DFT results

| formula | symmetry | system | functional | remark | result |
|---|---|---|---|---|---|
| monoclinic Ba3P3N7 | P2/c | electrons | r2SCAN + spin-orbit coupling | - | Seebeck coefficient at 600 K and a carrier concentration of 1e+18 cm⁻³ -720 μV/K; Seebeck coefficient at 600 K and a carrier concentration of 1e+19 cm⁻³ -522 μV/K; Seebeck coefficient at 600 K and a carrier concentration of 1e+20 cm⁻³ -324 μV/K; Seebeck coefficient at 600 K and a carrier concentration of 1e+21 cm⁻³ -130 μV/K |
| tetragonal lithium cyanamide | I4/mmm | electrons | r2SCAN + spin-orbit coupling | - | Seebeck coefficient at 600 K and a carrier concentration of 1e+18 cm⁻³ -584 μV/K; Seebeck coefficient at 600 K and a carrier concentration of 1e+19 cm⁻³ -387 μV/K; Seebeck coefficient at 600 K and a carrier concentration of 1e+20 cm⁻³ -202 μV/K; Seebeck coefficient at 600 K and a carrier concentration of 1e+21 cm⁻³ -69 μV/K |
| tetragonal lutetium pyrosilicate | P4_32_12 | electrons | HSE06 + spin-orbit coupling | - | Seebeck coefficient at 600 K and a carrier concentration of 1e+18 cm⁻³ -482 μV/K; Seebeck coefficient at 600 K and a carrier concentration of 1e+19 cm⁻³ -287 μV/K; Seebeck coefficient at 600 K and a carrier concentration of 1e+20 cm⁻³ -116 μV/K |
| monoclinic scandium(III) telluride | P2_1/m | electrons | r2SCAN + spin-orbit coupling | The undoped crystal's own electrons and holes change the coefficient by 10 μV/K or more up to 10¹⁸ per cm³ at 300 K, up to 10¹⁹ at 600 K and up to 10²⁰ at 900 K, and the second set's often at heavier doping and lower temperature too. Those values, of which some even have their sign reversed, hang on the gap, and on giving electrons and holes the same relaxation time. r2SCAN usually makes a gap too narrow. HSE06 gives these bands a gap of 0.56 eV | Seebeck coefficient at 600 K and a carrier concentration of 1e+18 cm⁻³ 40 μV/K; Seebeck coefficient at 600 K and a carrier concentration of 1e+19 cm⁻³ -139 μV/K; Seebeck coefficient at 600 K and a carrier concentration of 1e+20 cm⁻³ -276 μV/K; Seebeck coefficient at 600 K and a carrier concentration of 1e+21 cm⁻³ -107 μV/K |
| tetragonal thulium phosphate | I4_1/amd | electrons | HSE06 | - | Seebeck coefficient at 600 K and a carrier concentration of 1e+18 cm⁻³ -630 μV/K; Seebeck coefficient at 600 K and a carrier concentration of 1e+19 cm⁻³ -436 μV/K; Seebeck coefficient at 600 K and a carrier concentration of 1e+20 cm⁻³ -269 μV/K; Seebeck coefficient at 600 K and a carrier concentration of 1e+21 cm⁻³ -144 μV/K |
| BaH2 | P63/mmc | electrons | r2SCAN + spin-orbit coupling | - | Seebeck coefficient at 600 K and a carrier concentration of 1e+18 cm⁻³ -601 μV/K; Seebeck coefficient at 600 K and a carrier concentration of 1e+19 cm⁻³ -404 μV/K; Seebeck coefficient at 600 K and a carrier concentration of 1e+20 cm⁻³ -214 μV/K; Seebeck coefficient at 600 K and a carrier concentration of 1e+21 cm⁻³ -71 μV/K |
| hexagonal CaZnPb | P6_3mc | holes | HSE06 + spin-orbit coupling | - | Seebeck coefficient at 600 K and a carrier concentration of 1e+18 cm⁻³ -42 μV/K; Seebeck coefficient at 600 K and a carrier concentration of 1e+19 cm⁻³ -42 μV/K; Seebeck coefficient at 600 K and a carrier concentration of 1e+20 cm⁻³ -38 μV/K; Seebeck coefficient at 600 K and a carrier concentration of 1e+21 cm⁻³ 21 μV/K |
| orthorhombic CsLaCdTe3 | Cmcm | holes | r2SCAN + spin-orbit coupling | - | Seebeck coefficient at 600 K and a carrier concentration of 1e+18 cm⁻³ 605 μV/K; Seebeck coefficient at 600 K and a carrier concentration of 1e+19 cm⁻³ 409 μV/K; Seebeck coefficient at 600 K and a carrier concentration of 1e+20 cm⁻³ 224 μV/K; Seebeck coefficient at 600 K and a carrier concentration of 1e+21 cm⁻³ 79 μV/K |
| vacancy-ordered double perovskite cesium tellurium chloride | - | holes | r2SCAN + spin-orbit coupling | - | Seebeck coefficient at 600 K and a carrier concentration of 1e+18 cm⁻³ 759 μV/K; Seebeck coefficient at 600 K and a carrier concentration of 1e+19 cm⁻³ 560 μV/K; Seebeck coefficient at 600 K and a carrier concentration of 1e+20 cm⁻³ 361 μV/K; Seebeck coefficient at 600 K and a carrier concentration of 1e+21 cm⁻³ 156 μV/K |
| cubic In4As3P | P-43m | electrons | HSE06 + spin-orbit coupling | - | Seebeck coefficient at 600 K and a carrier concentration of 1e+18 cm⁻³ -196 μV/K; Seebeck coefficient at 600 K and a carrier concentration of 1e+19 cm⁻³ -73 μV/K |
| wurtz-kesterite Ag2CdSnS4 | - | electrons | r2SCAN + spin-orbit coupling | - | Seebeck coefficient at 600 K and a carrier concentration of 1e+18 cm⁻³ -344 μV/K; Seebeck coefficient at 600 K and a carrier concentration of 1e+19 cm⁻³ -164 μV/K; Seebeck coefficient at 600 K and a carrier concentration of 1e+20 cm⁻³ -54 μV/K |
| Sr2GeSe2S2 | Ama2 | electrons | HSE06 + spin-orbit coupling | - | Seebeck coefficient at 600 K and a carrier concentration of 1e+18 cm⁻³ -500 μV/K; Seebeck coefficient at 600 K and a carrier concentration of 1e+19 cm⁻³ -305 μV/K; Seebeck coefficient at 600 K and a carrier concentration of 1e+20 cm⁻³ -131 μV/K |
| monoclinic Cu2Al2TeSe3 | C2 | holes | r2SCAN + spin-orbit coupling | - | Seebeck coefficient at 600 K and a carrier concentration of 1e+18 cm⁻³ 647 μV/K; Seebeck coefficient at 600 K and a carrier concentration of 1e+19 cm⁻³ 451 μV/K; Seebeck coefficient at 600 K and a carrier concentration of 1e+20 cm⁻³ 271 μV/K; Seebeck coefficient at 600 K and a carrier concentration of 1e+21 cm⁻³ 140 μV/K |
| orthorhombic zinc selenate | Cmcm | electrons | HSE06 + spin-orbit coupling | - | Seebeck coefficient at 600 K and a carrier concentration of 1e+18 cm⁻³ -463 μV/K; Seebeck coefficient at 600 K and a carrier concentration of 1e+19 cm⁻³ -269 μV/K; Seebeck coefficient at 600 K and a carrier concentration of 1e+20 cm⁻³ -104 μV/K |
| monoclinic La4N2Se2S | C2/m | electrons | r2SCAN + spin-orbit coupling | The undoped crystal's own electrons and holes change the coefficient by 10 μV/K or more up to 10¹⁸ per cm³ at 900 K, and the second set's often at heavier doping and lower temperature too. Those values hang on the gap, and on giving electrons and holes the same relaxation time. r2SCAN usually makes a gap too narrow. HSE06 gives these bands a gap of 1.62 eV | Seebeck coefficient at 600 K and a carrier concentration of 1e+18 cm⁻³ -638 μV/K; Seebeck coefficient at 600 K and a carrier concentration of 1e+19 cm⁻³ -440 μV/K; Seebeck coefficient at 600 K and a carrier concentration of 1e+20 cm⁻³ -243 μV/K; Seebeck coefficient at 600 K and a carrier concentration of 1e+21 cm⁻³ -69 μV/K |
| tetragonal CoPdP | P4/nmm | holes | r2SCAN + spin-orbit coupling | The undoped crystal's own electrons and holes change the coefficient by 10 μV/K or more up to 10²¹ per cm³ at 300 K, up to 10²¹ at 600 K and up to 10²¹ at 900 K, and the second set's often at heavier doping and lower temperature too. Those values, of which some even have their sign reversed, hang on the overlap, and on giving electrons and holes the same relaxation time. r2SCAN can close a real gap. HSE06 gives these bands no gap | Seebeck coefficient at 600 K and a carrier concentration of 1e+18 cm⁻³ -37 μV/K; Seebeck coefficient at 600 K and a carrier concentration of 1e+19 cm⁻³ -37 μV/K; Seebeck coefficient at 600 K and a carrier concentration of 1e+20 cm⁻³ -36 μV/K; Seebeck coefficient at 600 K and a carrier concentration of 1e+21 cm⁻³ -9 μV/K |